Calculated properties

Compound  Space group  Theory  Result
cubic PbVO3  Pm-3m  DFT (PBE)  cell volume V 59.12 Å³; number of atoms in the cell 5
WP  No. 109  DFT (r2SCAN)  cell volume V (Z = 4) 115.8 Å³
NaHS  No. 160  optPBE-vdW  cell volume V (hexagonal axes, 9 atoms) 156.1 Å³; volume per atom 17.34 Å³
Mn3ClF5  No. 65  r2SCAN+U  cell volume V (Z = 4) 517.3 Å³; volume per atom 14.37 Å³
TaNbN2  No. 25  DFT (PBE)  cell volume V 43.82 Å³; number of atoms in the cell 4; volume per atom 10.96 Å³
Ag3AlB8  No. 191  hybrid DFT (HSE06)  cell volume V 120.2 Å³; number of atoms in the cell 12
Li2PtSi3  P63/mmc  DFT (r2SCAN)  cell volume V 172.6 Å³; number of atoms in the cell 12
HfTi2N3  No. 139  DFT (PBEsol)  cell volume V (12 atoms) 121.4 Å³; volume per atom 10.12 Å³
Pd2Au3Sb2Si3  P2/m  PET-OMat-S (machine-learned potential)  cell volume V (10 atoms) 190.2 Å³
Ta4SbAs3  No. 25  r2SCAN+rVV10  cell volume V 145.0 Å³; number of formula units Z 1
NaInO2  No. 166  revPBE  cell volume V (hexagonal axes) 159.6 Å³; number of formula units Z 3
elpasolite Cs2LiLaCl6  -  PET-OMat-S (machine-learned potential)  cell volume V (Z = 4) 1275 Å³
Mg3Pd4Pb2  No. 164  HSEsol  cell volume V (Z = 1) 157.6 Å³
Mg3ZnTe4  No. 215  HSEsol  cell volume V (8 atoms) 254.0 Å³
In3GaPAs3  Pmm2  DFT-LDA  cell volume V 203.8 Å³; number of formula units Z 1; volume per atom 25.47 Å³
AuAsO2  R-3m  PET-OMat-S (machine-learned potential)  cell volume V (hexagonal axes) 178.6 Å³; number of atoms in the cell 12